{"formula": "CrAlP", "sg": "I4mm", "xc": "r²SCAN+rVV10", "cell volume V [Å³]": 72.60, "number of formula units Z": 2}
{"formula": "CuAu-type GaInP2", "xc": "PBE+D3(BJ)", "unit cell volume [Å³]": 91.56, "number of atoms in the cell": 4, "volume per atom [Å³]": 22.89}
{"formula": "La2NiZn5", "sg": "P21/m", "xc": "GGA-PBE", "unit cell volume (Z = 2) [Å³]": 313.3}
{"formula": "Li2LuIr", "sg": "F-43m", "xc": "r2SCAN meta-GGA", "volume of the unit cell [Å³]": 270.4, "number of atoms in the cell": 16}
{"formula": "AlTaO4", "sg": "C2/m", "xc": "PET-OMAD-S+D3(BJ) (machine-learned potential)", "cell volume V (24 atoms) [Å³]": 279.6}
{"formula": "La7Zn", "sg": "Fm-3m", "xc": "mBEEF", "unit cell volume [Å³]": 1030, "number of atoms in the cell": 32}
{"formula": "Cu4PdSn", "sg": "C2", "xc": "HSE12s", "unit-cell volume [Å³]": 170.0, "number of atoms in the cell": 12, "volume per atom [Å³]": 14.17}
{"formula": "CoIrAl", "sg": "F-43m", "xc": "GGA-PBEsol", "cell volume V [Å³]": 185.4, "number of formula units Z": 4}
{"formula": "Hf2TaNbN4", "sg": "Pmm2", "xc": "GGA-PBEsol", "unit-cell volume (8 atoms) [Å³]": 86.83, "volume per atom [Å³]": 10.85}
{"formula": "Fe2Ni", "sg": "P-3m1", "xc": "PW91", "unit-cell volume [Å³]": 34.64, "number of formula units Z": 1, "volume per atom [Å³]": 11.55}
{"formula": "PbGeSi", "sg": "C2/m", "xc": "GGA-PBEsol", "unit cell volume [Å³]": 322.1, "number of atoms in the cell": 12}
{"formula": "YGaO3", "sg": "R3c", "xc": "GGA-PBE", "unit cell volume (hexagonal axes, Z = 6) [Å³]": 351.6}
{"formula": "Nb2PtAl3", "sg": "Cmmm", "xc": "GGA-PBEsol", "cell volume (12 atoms) [Å³]": 188.3}
{"formula": "cadmium orthovanadate", "sg": "Cmce", "xc": "HSE06 hybrid DFT", "cell volume (52 atoms) [Å³]": 697.3}
{"formula": "dolomite (CaMgC2O6)", "xc": "r²SCAN+D3(BJ)", "volume of the unit cell (hexagonal axes, Z = 3) [Å³]": 315.9}
{"formula": "TiTaCo2Si2", "sg": "Amm2", "xc": "GGA-PBEsol", "unit cell volume (12 atoms) [Å³]": 153.8}